crystal & space group & system & functional & c-axis lattice thermal conductivity at 300 K from the Boltzmann transport equation with r2SCAN [W/m-K] \\
\hline
RuOs2Al2Ge3 & P-4n2 & temperature: 300 & r²SCAN & 0.86 \\